Calculated properties

ScTcB2 [Amm2, No. 38] / GGA-PBE / cell volume per atom 11.0 Å³/atom
NiCl [Fm-3m, No. 225] / LDA / net spin moment 0.00 μ_B/atom
Fe4RuRh3 [Im-3m, No. 229] / r²SCAN / ρ 9.79 g/cm^3 / cohesive energy (E_coh) 5.34 eV per atom / total DOS at the Fermi energy 0.39 per eV per atom
Cr2O3F [P21] / r2SCAN+U / largest atom-resolved magnetic moment 2.14 μB / saturation magnetisation μ_0M_s 0.98 T / magnitude of the spin polarization at the Fermi level 100 % / FM stabilisation energy against the most favourable competing order 40.8 meV per magnetic atom